First-principles data

Compound	Symmetry	Method	Result
Be2PbS3	#164	DFT-PBEsol	volume of the unit cell (Z = 1) 95.25 Å³; volume per atom 15.88 Å³
Ge3AsO8	#71	DFT (r2SCAN)	volume of the unit cell (24 atoms) 234.5 Å³
AlGaSe3	#155	DFT (LDA)	volume of the unit cell (hexagonal axes) 617.0 Å³; number of formula units Z 6
RuPt2CoGe2	#187	DFT-PBEsol	volume of the unit cell (Z = 1) 82.48 Å³
Nb2Cr2CN	#99	DFT-PBEsol	volume of the unit cell 66.54 Å³; number of formula units Z 1
LiPd5P	P4/mmm	DFT (r2SCAN)	volume of the unit cell 102.9 Å³; number of formula units Z 1; volume per atom 14.70 Å³
CaNiO2	#166	r2SCAN+U	volume of the unit cell (hexagonal axes) 133.6 Å³; number of formula units Z 3
Nb15Co	Cmmm	DFT (r2SCAN)	volume of the unit cell 558.9 Å³; number of atoms in the cell 32; volume per atom 17.47 Å³